Simulation summary

At the r2SCAN+rVV10 level, the (011) surface of BaAs2 in Pc (ending in As over Ba) shows a WF of 3.57 eV.

At the SevenNet-0 (machine-learned potential) level, antimony tritelluride in No. 43 shows a lowest optical-branch frequency at the BZ center (negative for an imaginary mode) of 11.75 1/cm.

At the r2SCAN level, FeGa2S4 in I-4 shows a shortest Ga–S distance of 2.28 Å and a shortest Fe–S distance of 2.34 Å.

According to r2SCAN+rVV10, C10H8ClMnN3O2 in No. 2 has an elastic stiffness C24 of 0.9 GPa, an elastic stiffness C25 of -0.1 GPa, an elastic stiffness C26 of 4.0 GPa, an elastic stiffness C34 of 1.0 GPa, an elastic stiffness C35 of -3.8 GPa and an elastic stiffness C36 of 1.8 GPa.

According to r2SCAN, GeSi7 in Pmma has a shear modulus G of 67 GPa and an elastic modulus of 163 GPa.

At the r2SCAN level, Ag1 Cu1 P1 S4 in No. 82 (at a temperature of 300 K) shows a median phonon MFP for thermal transport of 34 nm, a median vg (heat carriers) of 2.0 km/s and a median heat-carrier lifetime of 15 ps.

According to r2SCAN, Ag1 Ga6 in No. 123 has a heat of formation of 0.11 eV per atom.

At the r2SCAN level, WGe2 in I4/mmm (-0.5% uniaxial strain along [110]) shows an average volume per atom of 15.0 Å3/atom.